DFT results

formula  symmetry  functional  result
CrRh3Zn2  P4/mmm  DFT (r2SCAN)  nearest neighbours (Rh–Zn) 2.57 Å; nearest neighbours (Cr–Rh) 2.59 Å
SrCaIrSi  R3m  r²SCAN+rVV10  nearest neighbours (Ir–Si) 2.37 Å; nearest neighbours (Ca–Si) 3.07 Å; nearest neighbours (Sr–Ir) 3.22 Å
YZnNpO6  P-31c  DFT (r2SCAN)  nearest neighbours (Np–O) 2.02 Å; nearest neighbours (Zn–O) 2.10 Å; nearest neighbours (Y–O) 2.29 Å
C8H18N2NiS2  Pc  r²SCAN+rVV10  nearest neighbours (H–C) 1.09 Å; nearest neighbours (N–C) 1.48 Å; nearest neighbours (C–S) 1.84 Å; nearest neighbours (N–Ni) 1.93 Å
KBiP2Se6  P21  r²SCAN+rVV10  nearest neighbours (P–Se) 2.13 Å; nearest neighbours (Bi–Se) 2.87 Å; nearest neighbours (K–Se) 3.30 Å
Ti3Fe4Si4  Immm  DFT (r2SCAN)  nearest neighbours (Fe–Si) 2.29 Å; nearest neighbours (Ti–Si) 2.63 Å
K2Co3ScF12  C2/m  r²SCAN+U  nearest neighbours (Co–F) 1.89 Å; nearest neighbours (Sc–F) 2.00 Å; nearest neighbours (K–F) 2.75 Å
Rb3AcNb2O8  P-3m1  DFT (r2SCAN)  nearest neighbours (Nb–O) 1.79 Å; nearest neighbours (Ac–O) 2.48 Å; nearest neighbours (Rb–O) 2.63 Å
K2CaHgBr6  R3  r²SCAN+rVV10  nearest neighbours (Hg–Br) 2.78 Å; nearest neighbours (Ca–Br) 2.84 Å; nearest neighbours (K–Br) 3.22 Å
TiVIr2  P4/mmm  DFT (r2SCAN)  nearest neighbours (Ti–Ir) 2.68 Å; nearest neighbours (V–Ir) 2.68 Å
C8H8N8S2Zn  P-1  r²SCAN+rVV10  nearest neighbours (C–H) 1.08 Å; nearest neighbours (C–N) 1.18 Å; nearest neighbours (C–S) 1.61 Å; nearest neighbours (Zn–N) 1.92 Å
HfZr2Ni3PdAs4  Pm  DFT (r2SCAN)  nearest neighbours (Ni–As) 2.35 Å; nearest neighbours (Pd–As) 2.52 Å; nearest neighbours (Zr–As) 2.62 Å; nearest neighbours (Hf–As) 2.77 Å